Computed values

At the r²SCAN+rVV10 level, cubic CsHgF3 (110) covered by cubic strontium titanate (110) shows an ideal work of separation of 1.43 J/m², a d_min (film–substrate) of 1.99 Å and an interface dipole Δ of 0.71 eV.
At the r2SCAN level, ZrCrAgS4 (space group Imma) (temp. 600 K) shows a κ_lat of 1.2 W/m·K, an isotope-pure lattice thermal conductivity (LTC) of 1.2 W/m·K, a κL at 100 nm grain size of 1.0 W/m·K, a lattice thermal diffusivity of 0.60 mm²/s, a CV of 1.96 MJ/(m³ K) and an anharmonic linewidth/frequency (heat-capacity-weighted, %) of 7.0.
According to PBEsol, MgGa2Se4 (magnesium gallium selenide) (space group Cmcm) has a bulk modulus of 69 GPa.
At the r²SCAN+rVV10 level, Tl2ZrBr2Cl4 (space group C2/m) shows an E_hull of 2 meV per atom, an E_coh per atom of 3.77 eV atom⁻¹, a density of 5.13 g/cm3 and a ΔHf (incl. SOC) of -1.624 eV atom⁻¹.